Calculated properties

Calculations on CsAlGeO4 (Pna21) with r²SCAN yield a unit cell volume (Z = 4) of 487.2 Å³ and a volume per atom of 17.40 Å³.
Calculations on Hf2Ru (P4/mmm) with MACE-MPA-0 (machine-learned potential) yield a unit cell volume of 111.6 Å³, a number of formula units Z of 2 and a volume per atom of 18.60 Å³.
Calculations on Ba7Al3O2 (Cmmm) with r²SCAN yield a unit cell volume of 781.5 Å³ and a number of atoms in the cell of 24.
With r²SCAN+rVV10, we obtain for NbZn2 (P6/mmm) a unit cell volume (3 atoms) of 45.69 Å³.
Calculations on NdLaCo10 (Pmmm) with GGA-PBE yield a unit cell volume of 172.7 Å³, a number of formula units Z of 1 and a volume per atom of 14.39 Å³.
Calculations on LaFeTlO4 (Cmme) with PBE+U yield a unit cell volume (Z = 4) of 396.8 Å³ and a volume per atom of 14.17 Å³.
Calculations on ottemannite tin sesquisulfide with revPBE (remark: it relaxed far from the starting structure) yield a unit cell volume of 769.2 Å³, a number of formula units Z of 4 and a volume per atom of 38.46 Å³.
With GGA-PBEsol, we obtain for Hg3ZnSe2Te2 (R3m) a unit cell volume (hexagonal axes) of 719.4 Å³ and a number of formula units Z of 3.
Calculations on KAcS2 (P4/mmm) with r²SCAN+rVV10 yield a unit cell volume (4 atoms) of 106.3 Å³ and a volume per atom of 26.57 Å³.
With r²SCAN, we obtain for Ba2NBr (R-3m) a unit cell volume (hexagonal axes, Z = 3) of 351.8 Å³.
Calculations on BaPdB2O5 (C2) with r²SCAN yield a unit cell volume (Z = 2) of 249.1 Å³.
Calculations on LiYS2 (I41/amd) with WC yield a unit cell volume (16 atoms) of 318.8 Å³ and a volume per atom of 19.92 Å³.
Calculations on Li4AgI5 (R-3m) with GGA-PBE yield a unit cell volume (hexagonal axes, 30 atoms) of 833.4 Å³ and a volume per atom of 27.78 Å³.
With r²SCAN, we obtain for Pd2Pt2SiGe (Imma) a unit cell volume (24 atoms) of 371.6 Å³.
With HISS, we obtain for tetragonal FeZr2 a unit cell volume (Z = 4) of 222.8 Å³.
With r²SCAN, we obtain for NiAs-type PtSn (P63/mmc) a unit cell volume (4 atoms) of 81.16 Å³ and a volume per atom of 20.29 Å³.